Computed values

rhombohedral BiSbTe₃ (R3̄m) was studied in PET-OMAD-S+D3(BJ) (machine-learned potential), where its cell volume (hexagonal axes) equals 917.0 Å³ and its number of formula units Z equals 6.
Within TPSS, zircon-type LaVO₄ is found to have a cell volume of 371.1 Å³ and a number of atoms in the cell of 24.
Within HSE06, monoclinic ordered In₀.₅Ga₀.₂₅Al₀.₂₅P₀.₅As₀.₅ (C2) is found to have a cell volume (16 atoms) of 385.1 Å³.
Within r2SCAN+rVV10, HgP2Br2 (P21) is found to have a cell volume of 553.6 Å³ and a number of atoms in the cell of 20.